Computed values

- Fe5Pd in P2/m, No. 10: HSE06 (remark: another spin order may be lower) total spin moment 15.37 μB per formula unit